Computed values

## PdZn7 [Fm-3m]
SG4 results
density of states within about 0.2 eV of the Fermi level: 0.233 states/eV per atom

## Zr2Nb6Mn9Si2 [P-6m2]
DFT (r2SCAN) results
remark: the magnetic order is undecided
net moment: 0.13 μB per atom

## TlCdF2Br [P4mm], sheet, 1 layer
rev-vdW-DF2 results
cleavage energy: 0.98 J/m²

## C3H8MnN2O6 [Pna2_1]
r²SCAN+U+rVV10 results
Neel temperature: 8.6 K
mean field temperature: 12 K
Curie Weiss temperature: -12 K
magnon bandwidth: 1.3 meV
fastest magnon speed: 0.68 km/s

## GeSi11 [R3], neutral interstitial hydrogen, cell size N_atoms = 48
DD-RSH-CAM results
computed widest gap near the Fermi level: 0.266 eV
largest spin moment on one atom: 0.027 μB

## D019 WIr3 [P63/mmc]
rSCAN results
density of states within about 0.4 eV of the Fermi level: 0.558 states/eV per atom

## V7Sn [I4/mmm]
DFT (r2SCAN) results
net spin moment (with spin-orbit coupling): 0.58 μB per formula unit

## Tl4PaNp3O12 [R-3]
r²SCAN+U results
other spins edge below the valence band top: 0.66 eV
other spins edge above the conduction band bottom: 0.49 eV

## CdTi(PO4)2 [C2/m]
DFT (r2SCAN) results
nearest neighbours (P–O): 1.50 Å
nearest neighbours (Ti–O): 1.88 Å
nearest neighbours (Cd–O): 2.17 Å

## ZnSnSb2 [P-4m2]
r²SCAN+rVV10 results
nearest neighbours (Zn–Sb): 2.63 Å
nearest neighbours (Sn–Sb): 2.83 Å

## Zr5TiCo6 [C2/m]
DFT (r2SCAN) results
states at the Fermi level: 0.49 per eV per atom

## BaZnCl4 [Pbcn]
hybrid DFT (HSE06) results
computed least direct gap: 6.25 eV
computed band gap with spin-orbit coupling: 6.24 eV